First-principles data

When Cs1 Li3 Te2 (C2/m, #12) is calculated with r2SCAN, the mass per unit volume is 3.70 g cm⁻³, the formation energy with respect to competing phases is 17 meV/atom and the E$_{coh}$ per atom is 2.87 eV atom⁻¹.